Simulation summary

W2Be2C3 in P6_3/mmc, hexagonal, temperature: 300
functional: HSE06
4ph share of the total scattering rate of heat-carrying phonons at room temperature (HSE06 phonon BTE): 1.1 %
thermal-conductivity-weighted median phonon mean free path at room temperature from HSE06 BTE calculations: 300.6 nm